Task: estimate the r2SCAN+rVV10 result for cubic GaN4Sc3 in Pm-3m, no. 221.
Answer: total magnetization 0.00 μB per formula unit

Task: estimate the GGA-PBE result for orthorhombic Ga2S2Se in Imm2, no. 44.
Answer: total magnetization 0.00 μB per formula unit

Task: estimate the r²SCAN result for trigonal C4N2S2Zr7 in P-3m1, no. 164.
Answer: total magnetization 0.00 μB per formula unit

Task: estimate the r2SCAN+U+rVV10 result for monoclinic Br4TiZr in Cm, no. 8.
Answer: total magnetization 0.00 μB per formula unit

Q: What does r²SCAN give for tetragonal Mn2NiPtSb2 in I-42d, no. 122?
A: The total magnetization is 8.21 μB per formula unit.

Task: estimate the GGA-PBEsol result for Sr2NiWO6 in I4/m (remark: not the ground state).
Answer: total magnetization 2.0 μB per formula unit

Task: estimate the optPBE-vdW result for hexagonal CoRu2 in P63/mmc, no. 194 (remark: another spin order may be lower).
Answer: total magnetization 1.30 μB per formula unit

Task: estimate the GGA-PBE result for tetragonal Co2GeSi in P4/mmm, no. 123 (remark: another spin order may be lower).
Answer: total magnetization 0.83 μB per formula unit